Computed values

YNi₄Si in Cmmm, orthorhombic; r²SCAN; spectral width of the indefinite-permittivity range: 0.00 eV; interband ε_2 averaged over 800–2500 nm: 48
CaHfSb in P4/nmm, tetragonal; r²SCAN+rVV10; spectral width of the indefinite-permittivity range: 0.30 eV; interband ε_2 averaged over 800–2500 nm: 11
TiNbMo₆ in Amm2, orthorhombic; r²SCAN; spectral width of the indefinite-permittivity range: 0.00 eV; interband ε_2 averaged over 800–2500 nm: 45
SrCaPd₂ in Amm2, orthorhombic; r²SCAN; spectral width of the indefinite-permittivity range: 0.00 eV; interband ε_2 averaged over 800–2500 nm: 29